[vdW-DF3-opt2] beta-MoB: conventional cell volume (8 atoms) = 82.29 Å³
[PBE] barium tungsten iridium boride BaWIr5B2 (space group P4/mmm, no. 123): unit-cell volume = 148.1 Å³, number of atoms in the cell = 9
[PBEsol] beta-Nb2C: unit cell volume (Z = 3) = 123.7 Å³
[PBEsol] AgCuMg2K2Se4 (space group P-1, no. 2): volume of the unit cell = 259.6 Å³, number of atoms in the cell = 10, volume per atom = 25.96 Å³
[PBEsol] cobalt indium antimonide Co2InSb (space group C2/m, no. 12): volume of the unit cell = 255.1 Å³, number of atoms in the cell = 16
[PBEsol] scandium gallium aluminum oxide ScGaAl2O6 (space group R3, no. 146): volume of the conventional unit cell (hexagonal axes) = 284.3 Å³, number of atoms in the cell = 30
[r2SCAN] RbOH (space group Cmcm, no. 63): cell volume V = 201.7 Å³, number of atoms in the cell = 12
[MACE-MPA-0 (machine-learned potential)] PtHfS2Se2 (space group Imm2, no. 44): conventional cell volume (24 atoms) = 550.7 Å³, volume per atom = 22.94 Å³
[PBEsol] intermetallic MgLaCu2 (space group P6_3/mmc, no. 194): volume of the conventional unit cell (8 atoms) = 159.7 Å³
[r2SCAN] Pb4CmF11 (space group R3m, no. 160): volume of the unit cell (hexagonal axes) = 761.3 Å³, number of atoms in the cell = 48
[r2SCAN+D3(BJ)-ATM] C16H4Cl4N4 (space group P-1): unit cell volume = 354.5 Å³, number of formula units Z = 1
[HSE06] Ga4SnSb2Se (space group I-42m): unit cell volume = 447.4 Å³, number of formula units Z = 2, volume per atom = 27.96 Å³
[PBE] cerium titanium boride CeTi2B6 (space group P6/mmm, no. 191): unit cell volume = 87.57 Å³, number of atoms in the cell = 9
[PET-MAD-S 1.6 (machine-learned potential)] SnSiGe2 (space group Fmm2, no. 42): volume of the conventional unit cell = 422.5 Å³, number of atoms in the cell = 16, volume per atom = 26.41 Å³
[vdW-DF3-opt2] calciotantite (Ta4CaO11): conventional cell volume = 414.4 Å³, number of formula units Z = 2
[PET-OMAD-S (machine-learned potential)] SnAu6In2Sr4Ge7 (space group I-42m, no. 121): unit cell volume = 879.8 Å³, number of atoms in the cell = 40, volume per atom = 21.99 Å³